Computed values

Calculations on Cs2VF6 (Cmcm) with PBE+U yield a total spin moment of 1.00 μB per formula unit.
Calculations on Rb2NaCoF6 (Fm-3m) with rSCAN (remark: other calculations of this phase find no net moment) yield a total spin moment of 4.0 μB per formula unit.
Calculations on Ni2TaAl (Fm-3m) with DFT (r2SCAN) yield a net magnetic moment of 0.00 μB/formula unit.
With r²SCAN+U, we obtain for UVF6 (R-3) a total magnetization per formula unit of 5.00 μB.
Calculations on Ti2RePd (Fm-3m) with DFT (PBE) yield a total spin moment per formula unit of 0.00 μB.
Calculations on Ti3Ni2Zn (Fd-3m) with DFT (r2SCAN) (remark: the magnetic order is undecided) yield a net magnetic moment of 0.85 μB per formula unit.
With DFT (LDA), we obtain for VPtSe4 (P2/m) (remark: another spin order may be lower) a magnetic moment of 1.20 μB/formula unit.
Calculations on Ba2SrWO6 (C2) with HSEsol yield a net magnetisation of 0.00 μB per formula unit.
With LAK, we obtain for Fe3Si (Pm-3m) a magnetic moment of 8.05 μB per formula unit.
With DFT (r2SCAN), we obtain for NaCaSiO3(OH) (P21) a total spin moment of 0.00 μB/formula unit.
With DFT (r2SCAN), we obtain for K5Na24 (I-43m) a total spin moment of 0.00 μB/formula unit.
Calculations on ScMo3C4 (Pm-3m) with DFT (PBE) yield a magnetic moment of 0.00 μB/formula unit.
With r²SCAN+rVV10, we obtain for UI2F (R3m) a magnetic moment of 3.0 μB/formula unit.
With DFT (r2SCAN), we obtain for Hf2Mo (Cmcm) a magnetic moment of 0.00 μB per formula unit.
With DFT (r2SCAN), we obtain for La5ScMg4 (P4/mmm) a magnetic moment per formula unit of 0.14 μB.
With r²SCAN+rVV10, we obtain for CoAlSb2Se6 (P21/m) a magnetic moment of 0.00 μB/formula unit.
With DFT (r2SCAN), we obtain for TmAsS (Pnma) (remark: 4f moments left out) a magnetic moment per formula unit of 0.00 μB.
Calculations on Mg2Hf (I4/mmm) with DFT (r2SCAN) yield a total magnetic moment per formula unit of 0.00 μB.
Calculations on GdPd2In3 (P6/mmm) with rVV10+U (remark: another spin order may be lower) yield a total spin moment of 7.31 μB per formula unit.
With HSE06+D3, we obtain for Li3PS4 (I-42m) a total magnetization per formula unit of 0.00 μB.
Calculations on LaPd2Si2 (I4/mmm) with DFT (LDA) yield a magnetic moment of 0.00 μB per formula unit.
With r²SCANh, we obtain for Cu24Ta7NbSe32 (P-43m) a magnetic moment per formula unit of 0.00 μB.
Calculations on Ca3AsCl3 (Pm-3m) with r²SCAN+rVV10 yield a net magnetisation of 0.00 μB per formula unit.
Calculations on CsAgF4 (I-4m2) with DFT (r2SCAN) yield a magnetic moment of 0.00 μB per formula unit.